Calculated properties

Calculations on a neutral platinum vacancy in Y$_2$PtNiC (space group P4/mmm, no. 123) (30-atom cell, from the pure elements) with N12 yield a defect formation enthalpy ΔH$_f$ of 2.2 eV. With r2SCAN, we obtain for a neutral aluminum vacancy (site 2 of 2) in GaAl$_3$P$_4$ (space group Amm2, no. 38) (32-atom cell, from the pure elements) a defect formation enthalpy ΔH$_f$ of 5.4 eV. Calculations on a neutral O vacancy in Ba3InIr2O9 (space group P63/mmc) (O-rich) with r2SCAN yield a defect formation enthalpy ΔH$_f$ of 3.0 eV. Calculations on neutral hydrogen at an interstitial site in Mn$_2$Rh$_6$B (space group Fm$\bar{3}$m, no. 225) (36-atom cell, from the pure elements) with SevenNet-l3i5 (machine-learned potential) yield a defect formation enthalpy ΔH$_f$ of 0.0 eV. Calculations on neutral oxygen at an interstitial site in LiAgPb$_2$Cl$_6$ (space group R3, no. 146) (40-atom cell, from the pure elements) with AM05 (remark: doubtful: it includes the strain energy of another functional's geometry) yield a defect formation enthalpy ΔH$_f$ of 0.9 eV. Calculations on a neutral cadmium vacancy (site 2 of 3) in Cd$_2$HgTe$_3$ (space group P$\bar{4}$m2, no. 115) (24-atom cell, from the pure elements) with PET-OMat-S (machine-learned potential) yield a defect formation enthalpy ΔH$_f$ of 2.2 eV. Calculations on a neutral gallium vacancy (site 1 of 2) in In$_2$GaN$_3$ (space group R3, no. 146) (24-atom cell, from the pure elements) with PBEsol yield a defect formation enthalpy ΔH$_f$ of 7.4 eV. Calculations on a neutral silver vacancy (next to 4 Ag, 4 Au and 4 Mg) in Mg$_2$Au$_3$Ag$_4$ (space group C2/m, no. 12) (36-atom cell, from the pure elements) with r2SCAN yield a defect formation enthalpy ΔH$_f$ of 0.8 eV. With MS-B86bl, we obtain for a neutral Ga vacancy (6-fold site) in In3Ga3Se8 (space group R-3m) (28-atom cell, from the pure elements) (remark: doubtful: it includes the strain energy of another functional's geometry) a defect formation enthalpy ΔH$_f$ of -0.5 eV. With r2SCAN, we obtain for a neutral gallium vacancy in MgRh$_2$Ga (space group P6$_3$/mmc, no. 194) (Ga-rich) a defect formation enthalpy ΔH$_f$ of 2.9 eV. With SevenNet-l3i5 (machine-learned potential), we obtain for a neutral C interstitial in Mn2PtNi9 (space group Cmmm) (24-atom cell, from the pure elements) a defect formation enthalpy ΔH$_f$ of 0.5 eV. With r2SCAN, we obtain for a neutral Al vacancy in L12 TiAl3 (space group Pm-3m) (Al-rich) a defect formation enthalpy ΔH$_f$ of 1.1 eV. Calculations on a neutral Al vacancy in TiPt2Al (space group P4/mmm) (32-atom cell, from the pure elements) with SCAN+rVV10 (remark: doubtful: it includes the strain energy of another functional's geometry) yield a defect formation enthalpy ΔH$_f$ of 1.7 eV. With r2SCAN, we obtain for a neutral N vacancy in MgAl2SiN4 (space group Pmn21) (N-rich) a defect formation enthalpy ΔH$_f$ of 6.0 eV. Calculations on a neutral strontium vacancy in Sr$_4$Au$_3$Bi (space group I4/mmm, no. 139) (32-atom cell, from the pure elements) with HSE06 (remark: doubtful: it includes the strain energy of another functional's geometry) yield a defect formation enthalpy ΔH$_f$ of 1.7 eV. With MS0, we obtain for neutral hydrogen at an interstitial site in ScHf$_3$N$_2$ (space group P$\bar{3}$m1, no. 164) (36-atom cell, from the pure elements) (remark: doubtful: it includes the strain energy of another functional's geometry) a defect formation enthalpy ΔH$_f$ of -1.2 eV. With PBEsol, we obtain for a neutral silver antisite on the palladium site in CaPd$_2$Ag$_4$ (space group I4/mmm, no. 139) (28-atom cell, from the pure elements) a defect formation enthalpy ΔH$_f$ of 0.2 eV. Calculations on the neutral lithium self-interstitial in LiAcSbH (space group P3m1, no. 156) (32-atom cell, from the pure elements) with SevenNet-0+D3(BJ) (machine-learned potential) (remark: doubtful) yield a defect formation enthalpy ΔH$_f$ of -0.1 eV. Calculations on a neutral vanadium vacancy in V$_2$WO$_6$ (space group P4$_2$/mnm, no. 136) (V-rich) with r2SCAN+U yield a defect formation enthalpy ΔH$_f$ of 4.8 eV. Calculations on a neutral tellurium vacancy (3-fold site) in Ca$_2$NiTe$_4$O$_{10}$Cl$_2$ (space group P$\bar{1}$, no. 2) (38-atom cell, from the pure elements) with r2SCAN (remark: doubtful: it includes the strain energy of another functional's geometry) yield a defect formation enthalpy ΔH$_f$ of 6.6 eV. Calculations on a neutral sulfur vacancy in CoNb$_3$S$_6$ (space group P6$_3$22, no. 182) (S-rich) with r2SCAN yield a defect formation enthalpy ΔH$_f$ of 3.5 eV. Calculations on a neutral gallium vacancy (site 2 of 2) in CrGa$_2$AlO$_6$ (space group R3, no. 146) (40-atom cell, from the pure elements) with r2SCAN (remark: doubtful) yield a defect formation enthalpy ΔH$_f$ of 6.1 eV. With r2SCAN, we obtain for a neutral Fe vacancy in D019 Fe3Ge (space group P63/mmc) (Fe-rich) a defect formation enthalpy ΔH$_f$ of 1.0 eV. Calculations on a neutral aluminum vacancy in V$_{12}$Al$_3$C$_8$ (space group P6$_3$/mcm, no. 193) (Al-rich) with r2SCAN yield a defect formation enthalpy ΔH$_f$ of 2.9 eV.